We ran DFT-r2SCAN on cubic HfTaMoIr (No. 216) and found that its average volume per atom is 16.8 Å³/atom. We ran DFT-r2SCAN on GdPtF7 (P21/c) and found that its hole effective mass at 8° from the normal to the bc plane is 5.6 mₑ, its hole eff. mass (b direction) is 11 mₑ and its hole eff. mass (8° from c) is 14 mₑ. We ran DFT-r2SCAN on orthorhombic V4MoRu3 (No. 47) and found that its average volume per atom is 13.6 Å³/atom. When p-type carriers in triclinic C4H9NaO7 (No. 2) is calculated with r2SCAN + spin-orbit coupling (remark: The holes are so heavy that they may hop rather than move in bands, which the calculation assumes), the thermoelectric power (TEP) at 600 K with doping of 1e+18 per cubic centimetre is 848 μV K⁻¹, the thermoelectric power (TEP) at 600 K with doping of 1e+19 per cubic centimetre is 650 μV K⁻¹, the thermoelectric power (TEP) at 600 K with doping of 1e+20 per cubic centimetre is 452 μV K⁻¹ and the thermoelectric power (TEP) at 600 K with doping of 1e+21 per cubic centimetre is 254 μV K⁻¹. We ran DFT-r2SCAN on trigonal Sr6N3H2Cl (No. 164) and found that its E_hull is 2 meV/atom, its E_coh per atom is 3.66 eV atom⁻¹ and its crystallographic density Dx is 4.01 g cm⁻³. We ran DFT-PBEsol on orthorhombic Rh7Zn5B3 (No. 51) and found that its temperature coefficient of resistance (TCR) at 300 K is 0.38 % per K, its specific electrical resistance at 77 K is 2.2 uOhm cm, its 8 nm wire resistivity at 300 K along the best of three axes is 15 uOhm cm, its current-weighted average electron MFP ⟨ℓ⟩ at 300 K is 12 nm, its Drude lifetime τD at T = 300 K is 22 fs and its Wiedemann–Franz estimate of κe at T = 300 K is 48 W/m·K. We ran DFT-HSE06 on tetragonal Mg2ScPd3 (No. 123) (+3% uniaxial deformation along [110]) (remark: doubtful) and found that its strain energy per atom is 7.628 meV/atom. We ran r2SCAN+rVV10 on monoclinic CsRbAuSb (No. 11) and found that its Cs 5p electron count per atom (filled states) is 6.0, its mean energy of the filled cesium 5p states measured from the valence band edge is -9.90 eV, its Rb 4p electron count per atom (filled states) is 6.0, its mean energy of the filled rubidium 4p states measured from the valence band edge is -12.20 eV, its Au 5d electron count per atom (filled states) is 9.8 and its mean energy of the filled gold 5d states measured from the valence band edge is -3.80 eV. When Ba2Cu2S3 (C2/m) is calculated with r2SCAN + spin-orbit coupling (remark: The undoped crystal's own electrons and holes change the coefficient by 10 μV/K or more up to 10¹⁸ per cm³ at 600 K and up to 10¹⁹ at 900 K, and the second set's often at heavier doping and lower temperature too. Those values, of which some even have their sign reversed, hang on the gap, and on giving electrons and holes the same relaxation time. r2SCAN usually makes a gap too narrow. HSE06 gives these bands a gap of 1.49 eV), the Seebeck coefficient along the maximum-conductivity direction at zero doping and T = 600 K is -164 μV K⁻¹, the Seebeck coefficient along the maximum-conductivity direction at zero doping and T = 900 K is -70 μV K⁻¹, the thermopower S at 600 K (undoped, direction of second-highest electrical conductivity) is -639 μV K⁻¹, the thermopower S at 900 K (undoped, direction of second-highest electrical conductivity) is -501 μV K⁻¹, the thermopower S at 600 K (undoped, direction of third-highest electrical conductivity) is -271 μV K⁻¹ and the thermopower S at 900 K (undoped, direction of third-highest electrical conductivity) is -219 μV K⁻¹. When monoclinic CaYCuTe3 (No. 11) is calculated with r2SCAN+rVV10, the hole eff. mass (b direction) is 0.23 mₑ, the mh* at 22° from [101] is 2.3 mₑ and the mh* at 13° from [10−1] is 7.3 mₑ. When orthorhombic YPtZn (No. 62) is calculated with DFT-r2SCAN, the shear modulus μ is 30.0 GPa, the modulus of elasticity in tension is 82.6 GPa, the Poisson's ratio is 0.38, the crystallographic density Dx is 9.98 g cm⁻³, the bulk modulus of elasticity is 112 GPa and the A^U is 1.5. When monoclinic Mn2FeSbO6 (No. 14) (temperature: 300 K) is calculated with r2SCAN+U, the frequency below which phonons contribute 50% of κL is 66 1/cm and the frequency below which phonons contribute 90% of κL is 252 1/cm.